Compound, Space group, Method, Net moment [μB/formula unit]
hexagonal ZrTiGa, "P6_3/mmc, #194", DFT (PBEsol), 0.00
cubic MnNiRhSn, "F-43m, #216", r2SCAN meta-GGA, 4.98
monoclinic Te2Se, "C2, #5", r2SCAN+rVV10, 0.00
monoclinic Sn3S4, "C2/m, #12", HSE06+D3, 0.00